DFT results

Q: What does PBE give for K3S2O (space group P3, trigonal)?
A: The cell volume V is 326.6 Å³ and the number of atoms in the cell is 12.

Q: What does r²SCAN give for hexagonal Fe3Ge?
A: The cell volume V (8 atoms) is 98.01 Å³ and the volume per atom is 12.25 Å³.

Task: estimate the r²SCAN+D3(BJ) result for CsNbO3 (space group R3m, rhombohedral).
Answer: cell volume V (hexagonal axes) 226.7 Å³ and number of atoms in the cell 15

Q: What does AM05 give for LuYAl2O6 (space group Imm2, orthorhombic)?
A: The cell volume V (Z = 2) is 200.4 Å³.

Task: estimate the PBE result for W2CrO9 (space group Cmmm).
Answer: cell volume V 351.0 Å³ and number of atoms in the cell 24

Q: What does PET-OMAD-S (machine-learned potential) give for HfTa2Nb2C5 (space group Cm, monoclinic)?
A: The cell volume V (20 atoms) is 223.9 Å³.

Task: estimate the EAM (force field) result for AgCuAl3 (space group I4mm).
Answer: cell volume V (Z = 2) 158.5 Å³ and volume per atom 15.85 Å³

Q: What does rev-vdW-DF2 give for WMoSTe3 (space group Pmc2_1, orthorhombic)?
A: The cell volume V (12 atoms) is 285.4 Å³.

Q: What does PET-MAD-S 1.6 (machine-learned potential) give for Ge3Sn3S4Se2 (space group C2/m, monoclinic)?
A: The cell volume V (Z = 2) is 564.1 Å³.

Task: estimate the r²SCAN result for OsIrAl2 (space group Fm-3m, cubic).
Answer: cell volume V (16 atoms) 214.4 Å³

Q: What does SevenNet-0 (machine-learned potential) give for Li2MgAg4Zn (space group C2/m, monoclinic)?
A: The cell volume V is 267.9 Å³ and the number of atoms in the cell is 16.

Task: estimate the PBEsol result for GeTiO3 (space group Amm2, orthorhombic).
Answer: cell volume V (Z = 2) 120.0 Å³